Q: What does r2SCAN give for glassy Ge42Te30S28 (remark: a learned potential made the glass)?
A: The static relative permittivity is 19.826.

Task: estimate the r2SCAN result for glassy (B2O3)0.399(SiO2)0.601 (remark: a learned potential made the glass).
Answer: static relative permittivity 3.545

Task: estimate the r2SCAN result for glassy Ge13Te87 (remark: a learned potential made the glass).
Answer: static relative permittivity 31.631

Q: What does r2SCAN give for glassy (In2O3)0.736(Ga2O3)0.151(ZnO)0.113 (remark: a learned potential made the glass)?
A: The static relative permittivity is 15.701.